Crystal & Symmetry & Method & Result \\
\hline
NiRu$_2$Al$_3$ & P-3m1 & MACE-MPA-0 (machine-learned potential) & conventional cell volume 78.52 Å³; number of formula units Z 1 \\
Ta$_2$Co$_3$ & Fdd2 & DFT (r2SCAN) & conventional cell volume (Z = 8) 525.5 Å³ \\
ZrO2 & Pca21 & DFT (r2SCAN) & conventional cell volume 136.7 Å³; number of atoms in the cell 12 \\
Zr2PdBi3 & P-4m2 & r²SCAN+SOC & conventional cell volume (Z = 1) 145.6 Å³; volume per atom 24.27 Å³ \\
CsSnClBr2 & Pmmm & AM05 & conventional cell volume (Z = 1) 184.5 Å³ \\
Ho$_2$Pt$_9$Ge$_3$ & C2/c & DFT (r2SCAN) & conventional cell volume 933.5 Å³; number of formula units Z 4 \\
Sr$_3$HfTa$_2$O$_9$ & Cmmm & DFT (r2SCAN) & conventional cell volume 401.4 Å³; number of atoms in the cell 30; volume per atom 13.38 Å³ \\
WN & Fm-3m & DFT-PBE & conventional cell volume (Z = 4) 82.24 Å³ \\